Calculated properties

RbBeCl3 (space group C2/m) | r²SCAN+rVV10 | average electron effective mass 0.42 m_e
tetragonal TiW$_2$Au (001) surface (space group P4/nmm), sites: 1 | RPA, on RPBE's structures | ΔE_H* (RPA) -0.03 eV